According to r²SCAN+rVV10, tetragonal indium(II) telluride has a volume of the conventional unit cell (16 atoms) of 512.8 Å³ and a volume per atom of 32.05 Å³.
According to GGA-PBEsol, magnesium titanium sulfide (MgTiS<sub>3</sub>) in #1 has a volume of the conventional unit cell of 192.7 Å³, a number of atoms in the cell of 10 and a volume per atom of 19.27 Å³.
According to r²SCAN, LiCoSiO<sub>4</sub> in #74 has a volume of the conventional unit cell (28 atoms) of 240.2 Å³.
According to r²SCAN, silver(I) iodate (AgIO<sub>3</sub>) in #14 has a volume of the conventional unit cell (Z = 4) of 313.2 Å³ and a volume per atom of 15.66 Å³.